Simulation summary

rhombohedral LaFe [R3̄m, #166]; r2SCAN+rVV10; ⟨q_Bader⟩(La) 0.80 e; ⟨q_Bader⟩(Fe) -0.80 e
hexagonal BaSrPd₄Sn₂ [P6̄m2, #187]; DFT (r2SCAN); ⟨q_Bader⟩(Ba) 1.30 e; ⟨q_Bader⟩(Sr) 1.43 e; ⟨q_Bader⟩(Pd) -0.74 e; ⟨q_Bader⟩(Sn) 0.11 e
monoclinic Ca₂MnN₃ [C2/c, #15]; DFT (r2SCAN); ⟨q_Bader⟩(Ca) 1.49 e; ⟨q_Bader⟩(Mn) 1.52 e; ⟨q_Bader⟩(N) -1.50 e
monoclinic SrUBr₆ [C2/c, #15]; r2SCAN+rVV10; ⟨q_Bader⟩(Sr) 1.59 e; ⟨q_Bader⟩(U) 2.23 e; ⟨q_Bader⟩(Br) -0.64 e